Calculations on the Mössbauer hyperfine parameters of 197Au in SnAuRh2 in Fm-3m with r2SCAN yield a quadrupole splitting ΔEQ of Au of 0.00 mm/s.
With r2SCAN, we obtain for the Mössbauer hyperfine parameters of 197Au in AuAgPtY in F-43m a quadrupole splitting ΔEQ of Au of 0.00 mm/s.